Calculated properties

When La₂MgNi₃Ga₄ in P4̄m2 is calculated with r2SCAN meta-GGA, the interband ε2 (0.5 eV) is 95, the interband ε2 (0.75 eV) is 51, the interband ε2 (1 eV) is 33, the interband ε2 (1.25 eV) is 24, the interband ε2 (1.5 eV) is 20 and the interband ε2 (2 eV) is 14.
When Y₆CP₂Te₃ in C2/m is calculated with r2SCAN meta-GGA, the interband ε2 (3 eV) is 7.7 and the interband ε2 (5 eV) is 9.7.
When Th2Zn17-type Gd₂Co₁₇ is calculated with r2SCAN meta-GGA, the interband ε2 (3 eV) is 18 and the interband ε2 (5 eV) is 5.8.
We ran r2SCAN meta-GGA on Ca2Pt5Be4 in Fmmm and found that its interband ε2 (3 eV) is 7.5 and its interband ε2 (5 eV) is 4.9.
We ran r2SCAN meta-GGA on MnPdPt₄As in P4/mmm and found that its interband ε2 (3 eV) is 15 and its interband ε2 (5 eV) is 7.0.
When Sm₂Ru₅Ga₉ in I4/mmm is calculated with r2SCAN meta-GGA, the interband ε2 (3 eV) is 12 and the interband ε2 (5 eV) is 14.
When SrZn₂Ga in Amm2 is calculated with r2SCAN meta-GGA, the interband ε2 (0.5 eV) is 56, the interband ε2 (0.75 eV) is 42, the interband ε2 (1 eV) is 30, the interband ε2 (1.25 eV) is 23, the interband ε2 (1.5 eV) is 20 and the interband ε2 (2 eV) is 19.
When CeIrGeH in P-6m2 is calculated with r2SCAN meta-GGA, the interband ε2 (0.5 eV) is 33, the interband ε2 (0.75 eV) is 24, the interband ε2 (1 eV) is 31, the interband ε2 (1.25 eV) is 31, the interband ε2 (1.5 eV) is 35 and the interband ε2 (2 eV) is 16.
We ran r2SCAN meta-GGA on Y₄PdSn₃ in Pmm2 and found that its interband ε2 (0.5 eV) is 49, its interband ε2 (0.75 eV) is 42, its interband ε2 (1 eV) is 23, its interband ε2 (1.25 eV) is 20, its interband ε2 (1.5 eV) is 18 and its interband ε2 (2 eV) is 13.
When Ag4Te2Se in C2/m is calculated with r2SCAN meta-GGA, the interband ε2 (3 eV) is 8.3 and the interband ε2 (5 eV) is 8.2.
When MgNi₂P₂ in I4/mmm is calculated with r2SCAN meta-GGA, the interband ε2 (0.5 eV) is 31, the interband ε2 (0.75 eV) is 18, the interband ε2 (1 eV) is 14, the interband ε2 (1.25 eV) is 11, the interband ε2 (1.5 eV) is 11 and the interband ε2 (2 eV) is 8.7.
We ran r2SCAN meta-GGA on BaSrGaAl in Amm2 and found that its interband ε2 (3 eV) is 7.0 and its interband ε2 (5 eV) is 4.0.
We ran r²SCAN+U on RbCr3F9 in P6/mmm and found that its interband ε2 (0.5 eV) is 0.01, its interband ε2 (0.75 eV) is 1.3, its interband ε2 (1 eV) is 2.1, its interband ε2 (1.25 eV) is 1.0, its interband ε2 (1.5 eV) is 0.27 and its interband ε2 (2 eV) is 0.06.
We ran r2SCAN meta-GGA on NaIrAs in P4/nmm and found that its interband ε2 (0.5 eV) is 1.3, its interband ε2 (0.75 eV) is 3.1, its interband ε2 (1 eV) is 9.5, its interband ε2 (1.25 eV) is 14, its interband ε2 (1.5 eV) is 9.2 and its interband ε2 (2 eV) is 9.0.
We ran r²SCAN+U on Mg6MnCrO8 in P4/mmm and found that its interband ε2 (0.5 eV) is 1.4, its interband ε2 (0.75 eV) is 2.4, its interband ε2 (1 eV) is 1.9, its interband ε2 (1.25 eV) is 0.74, its interband ε2 (1.5 eV) is 0.36 and its interband ε2 (2 eV) is 0.18.
When Nb₅MoSb₂ in P4̄m2 is calculated with r2SCAN meta-GGA, the interband ε2 (0.5 eV) is 55, the interband ε2 (0.75 eV) is 52, the interband ε2 (1 eV) is 44, the interband ε2 (1.25 eV) is 42, the interband ε2 (1.5 eV) is 37 and the interband ε2 (2 eV) is 32.
When Sc₃Zr₃MnAs₂ in P6̄2m is calculated with r2SCAN meta-GGA, the interband ε2 (3 eV) is 12 and the interband ε2 (5 eV) is 10.
We ran r2SCAN meta-GGA on V4PtGa in Cmc21 and found that its interband ε2 (3 eV) is 24 and its interband ε2 (5 eV) is 9.8.
When La₂Rh₃Sb₂ in I2₁3 is calculated with r2SCAN meta-GGA, the interband ε2 (0.5 eV) is 50, the interband ε2 (0.75 eV) is 40, the interband ε2 (1 eV) is 30, the interband ε2 (1.25 eV) is 21, the interband ε2 (1.5 eV) is 21 and the interband ε2 (2 eV) is 14.
We ran r2SCAN meta-GGA on Sc₂Cu in Pnma and found that its interband ε2 (0.5 eV) is 50, its interband ε2 (0.75 eV) is 35, its interband ε2 (1 eV) is 34, its interband ε2 (1.25 eV) is 25, its interband ε2 (1.5 eV) is 25 and its interband ε2 (2 eV) is 15.
When AsP in P2/m is calculated with r²SCAN+rVV10, the interband ε2 (3 eV) is 16 and the interband ε2 (5 eV) is 16.
When La₃MgN in Pmmm is calculated with r²SCAN+rVV10, the interband ε2 (0.5 eV) is 64, the interband ε2 (0.75 eV) is 38, the interband ε2 (1 eV) is 27, the interband ε2 (1.25 eV) is 21, the interband ε2 (1.5 eV) is 18 and the interband ε2 (2 eV) is 12.
We ran r2SCAN meta-GGA on NiAs-type TiSb and found that its interband ε2 (0.5 eV) is 43, its interband ε2 (0.75 eV) is 26, its interband ε2 (1 eV) is 20, its interband ε2 (1.25 eV) is 18, its interband ε2 (1.5 eV) is 15 and its interband ε2 (2 eV) is 18.
When ScPd₈Te₂ in Immm is calculated with r2SCAN meta-GGA, the interband ε2 (0.5 eV) is 60, the interband ε2 (0.75 eV) is 33, the interband ε2 (1 eV) is 30, the interband ε2 (1.25 eV) is 27, the interband ε2 (1.5 eV) is 23 and the interband ε2 (2 eV) is 21.